formula	symmetry	case	method	refractive index at 1550 nm (for photon energies below the direct gap)	birefringence at 1550 nm (if below the direct band gap)
rhombohedral CsGeBr3	R3m	gap: G0W0, wavelength: 1550, thickness: 500	r2SCAN+rVV10 with independent particles and G0W0's gap, at 1550 nm	2.17	0.021